Formula; Space group; Functional; Unit cell volume [Å³]; Number of formula units Z
trigonal Co2IrSi4W2; P3m1; PBEsol; 130.1; 1